MgTe (Fm-3m); LDA; unit cell volume: 199.5 Å³; number of formula units Z: 4; volume per atom: 24.94 Å³
rhombohedral SSb2Se2 (R-3m); HSE06+D3; unit cell volume (hexagonal axes): 390.9 Å³; number of formula units Z: 3
tetragonal As2AuTl (P4/mmm); PBE; unit cell volume (Z = 1): 95.19 Å³
orthorhombic CrFe (Pmma); PBEsol; unit cell volume (Z = 2): 42.25 Å³
Ti3Al (P63/mmc); LDA; unit cell volume (Z = 2): 124.7 Å³; volume per atom: 15.58 Å³
Cs3As2Cl9 (P-3m1); r2SCAN+rVV10; unit cell volume (14 atoms): 412.7 Å³
CdZnSe2 (P3m1); PBE+D4; unit cell volume: 102.6 Å³; number of formula units Z: 1
orthorhombic InN4Sc3 (Pmmn); PBEsol; unit cell volume: 216.8 Å³; number of atoms in the cell: 16
orthorhombic Cr2Se5Sn (Cmc21); r2SCAN+rVV10; unit cell volume: 1439 Å³; number of atoms in the cell: 64; volume per atom: 22.48 Å³
TaPd3Si2 (P4/mmm); r2SCAN+D3(BJ)-ATM; unit cell volume: 86.79 Å³; number of atoms in the cell: 6; volume per atom: 14.47 Å³
hexagonal Cl6FeMo (P-62m); r2SCAN+U+rVV10; unit cell volume: 396.5 Å³; number of atoms in the cell: 16; volume per atom: 24.78 Å³
SrCuAu4Sn2 (R-3m); r2SCAN; unit cell volume (hexagonal axes, 24 atoms): 522.5 Å³; volume per atom: 21.77 Å³
orthorhombic Ir4NiRu (Pmmm); r2SCAN; unit cell volume (6 atoms): 81.24 Å³
tetragonal Rh3Ta (I4/mmm); PBEsol; unit cell volume (Z = 4): 228.4 Å³
rhombohedral CW (R3m); optB88-vdW; unit cell volume (hexagonal axes): 128.0 Å³; number of formula units Z: 6; volume per atom: 10.67 Å³
hexagonal Sb4Si3 (P63/m); SevenNet-0 (machine-learned potential); unit cell volume (14 atoms): 448.8 Å³; volume per atom: 32.06 Å³
monoclinic BaO3Te (P21/m); PBEsol; unit cell volume (Z = 2): 181.3 Å³
BiCdO2Cl (I4mm); HSE06+D3; unit cell volume: 172.1 Å³; number of formula units Z: 2; volume per atom: 17.21 Å³
RbTaS5 (P21/c); r2SCANh; unit cell volume (Z = 8): 1411 Å³
orthorhombic B6H5Mg (Imma); r2SCAN; unit cell volume: 1989 Å³; number of atoms in the cell: 96; volume per atom: 20.72 Å³
rhombohedral As2Mg2O8Pb (R-3); HSE06; unit cell volume (hexagonal axes): 487.0 Å³; number of formula units Z: 3
trigonal Ag2EuLiP2 (P-3m1); r2SCAN; unit cell volume: 110.1 Å³; number of atoms in the cell: 6
NbCoSn (F-43m); PET-OMat-S+D3(BJ) (machine-learned potential); unit cell volume: 206.9 Å³; number of atoms in the cell: 12; volume per atom: 17.24 Å³
hexagonal BaO4Pb3 (P-62c); r2SCAN; unit cell volume (16 atoms): 336.2 Å³